DFT results

Ti5TaCo6 intermetallic (Cmmm, No. 65); MACE-MPA-0 (machine-learned potential); conventional cell volume (24 atoms): 322.9 Å³; volume per atom: 13.46 Å³
MgMnS2 (magnesium manganese sulfide) (Pmn21, No. 31); r²SCAN+rVV10; conventional cell volume: 180.2 Å³; number of formula units Z: 2
gamma-brass Ag9In4; r²SCAN; conventional cell volume: 978.1 Å³; number of atoms in the cell: 52; volume per atom: 18.81 Å³
La2Cu6Al11 intermetallic (R-3m, No. 166); r²SCAN; unit cell volume (hexagonal axes, 57 atoms): 930.2 Å³; volume per atom: 16.32 Å³
ScNiPtGa (P-3m1); r²SCAN; unit cell volume (8 atoms): 125.8 Å³
C1 N1 V1 Zr1 (R3m, No. 160); rSCAN; volume of the unit cell (hexagonal axes): 127.1 Å³; number of formula units Z: 3
Ca2ZnAl2 (Immm); r²SCAN; cell volume (Z = 2): 238.4 Å³
Fe2 Ga2 N5 Si1 (C2, No. 5); r²SCAN; cell volume V (20 atoms): 218.0 Å³; volume per atom: 10.90 Å³
Ge2 Mn1 Na1 O6 (C2/c, No. 15); r²SCAN+U; cell volume: 464.8 Å³; number of atoms in the cell: 40
Rh3Co4Ru5 (C2); SevenNet-0 (machine-learned potential); unit-cell volume: 314.5 Å³; number of formula units Z: 2
Al1 H1 Si1 Sr1 (P3m1, No. 156); LDA; cell volume (4 atoms): 71.57 Å³; volume per atom: 17.89 Å³
Hf2Ta3Pt intermetallic (R-3m, No. 166); r²SCAN; cell volume (hexagonal axes, 18 atoms): 343.8 Å³
CdHgSe2 (cadmium mercury selenide) (P-4m2, No. 115); Stillinger-Weber (force field); unit cell volume: 111.7 Å³; number of atoms in the cell: 4
AgNi3In2 intermetallic (P-6m2, No. 187); MACE-MPA-0 (machine-learned potential); volume of the conventional unit cell (Z = 1): 103.4 Å³; volume per atom: 17.23 Å³
NaCaPd6Ge (sodium calcium palladium germanide) (R3m, No. 160); r²SCAN; unit cell volume (hexagonal axes): 476.5 Å³; number of formula units Z: 3; volume per atom: 17.65 Å³
elpasolite cesium silver indium chloride; GGA-PBEsol; cell volume V (Z = 4): 1120 Å³
Co12CuPd3 intermetallic (P-6m2, No. 187); GGA-PBEsol; cell volume V (Z = 1): 181.4 Å³
KSnSb (potassium tin antimonide) (P63mc, No. 186); r²SCAN; unit cell volume: 221.1 Å³; number of atoms in the cell: 6
TiAl2 intermetallic (I4/mmm, No. 139); CHGNet 0.3.0 (machine-learned potential) (remark: doubtful: it relaxed to a cell whose proportions differ from the given one's by over 8%); unit cell volume: 96.37 Å³; number of formula units Z: 2; volume per atom: 16.06 Å³
YTi2Ga4 intermetallic (I4/mmm, No. 139); AM05; unit-cell volume: 239.8 Å³; number of formula units Z: 2
KCu4Se3 (potassium copper selenide) (P4/mmm, No. 123); r²SCAN; volume of the conventional unit cell: 155.4 Å³; number of formula units Z: 1
Pd (Fm-3m); GGA-PBEsol; volume of the unit cell: 58.17 Å³; number of atoms in the cell: 4
SnSiGe2 (P-4m2); PET-OMat-S (machine-learned potential); cell volume V: 102.8 Å³; number of formula units Z: 1; volume per atom: 25.69 Å³
Nb2TiMoO8 (Cm); GGA-PBEsol (remark: not the ground state); cell volume (Z = 2): 302.0 Å³; volume per atom: 12.58 Å³